| crystal | symmetry | functional | remark | result |
|---|---|---|---|---|
| La3BiO4Se3 | Amm2, No. 38 | r²SCAN with spin–orbit coupling | - | σ_aa/τ at zero doping and T = 900 K 0.0011 ×10¹⁸ per Ω m s; σ_bb/τ at zero doping and T = 900 K 0.0013 ×10¹⁸ per Ω m s; intrinsic σ/τ along c at 900 K 0.00015 ×10¹⁸ per Ω m s |
| Ga2SiSe | I-42d | HSE06 with spin–orbit coupling | - | σ_aa/τ at zero doping and T = 900 K 0.00035 ×10¹⁸ per Ω m s; intrinsic σ/τ along c at 900 K 0.00035 ×10¹⁸ per Ω m s |
| YAsS | Pnma, No. 62 | r²SCAN with spin–orbit coupling | The undoped crystal's own electrons and holes change the coefficient by 10 μV/K or more up to 10¹⁹ per cm³ at 300 K, up to 10¹⁹ at 600 K and up to 10²⁰ at 900 K, and the second set's often at heavier doping and lower temperature too. Those values, of which some even have their sign reversed, hang on the gap, and on giving electrons and holes the same relaxation time. r2SCAN usually makes a gap too narrow | intrinsic σ/τ along c at 300 K 1.8 ×10¹⁸ per Ω m s; intrinsic σ/τ along c at 600 K 6.6 ×10¹⁸ per Ω m s; intrinsic σ/τ along c at 900 K 12 ×10¹⁸ per Ω m s |
| chalcopyrite CdGeAs2 | I-42d, No. 122 | HSE06 with spin–orbit coupling | - | σ_aa/τ at zero doping and T = 300 K 2e-05 ×10¹⁸ per Ω m s; σ_aa/τ at zero doping and T = 600 K 0.011 ×10¹⁸ per Ω m s; σ_aa/τ at zero doping and T = 900 K 0.12 ×10¹⁸ per Ω m s; intrinsic σ/τ along c at 300 K 3e-05 ×10¹⁸ per Ω m s; intrinsic σ/τ along c at 600 K 0.014 ×10¹⁸ per Ω m s; intrinsic σ/τ along c at 900 K 0.15 ×10¹⁸ per Ω m s |
| Ag2CdGeTe3Se | Cm, No. 8 | r²SCAN with spin–orbit coupling | The undoped crystal's own electrons and holes change the coefficient by 10 μV/K or more up to 10¹⁸ per cm³ at 300 K, up to 10¹⁹ at 600 K and up to 10²⁰ at 900 K, and the second set's often at heavier doping and lower temperature too. Those values, of which some even have their sign reversed, hang on the gap, and on giving electrons and holes the same relaxation time. r2SCAN usually makes a gap too narrow. HSE06 gives these bands a gap of 0.50 eV | σ_3/τ (undoped, 300 K) 0.036 ×10¹⁸ per Ω m s; σ_3/τ (undoped, 600 K) 0.43 ×10¹⁸ per Ω m s; σ_3/τ (undoped, 900 K) 1.4 ×10¹⁸ per Ω m s |
| CuNbO3 | P21/c, No. 14 | HSE06 with spin–orbit coupling | - | σ/τ at zero doping and T = 900 K 0.00022 ×10¹⁸ per Ω m s |
| MgGaAlTe3Se | P1, No. 1 | r²SCAN with spin–orbit coupling | - | intrinsic conductivity normalised by the scattering time τ along the axis of highest σ at 900 K 0.00012 ×10¹⁸ per Ω m s; undoped σ/τ along the second-best conducting axis at 900 K 0.00011 ×10¹⁸ per Ω m s; σ_3/τ (undoped, 900 K) 8e-05 ×10¹⁸ per Ω m s |
| KAg2SbS4 | I-42m, No. 121 | HSE06 with spin–orbit coupling | - | σ_aa/τ at zero doping and T = 600 K 1.2e-05 ×10¹⁸ per Ω m s; σ_aa/τ at zero doping and T = 900 K 0.0014 ×10¹⁸ per Ω m s; intrinsic σ/τ along c at 600 K 7.9e-06 ×10¹⁸ per Ω m s; intrinsic σ/τ along c at 900 K 0.00095 ×10¹⁸ per Ω m s |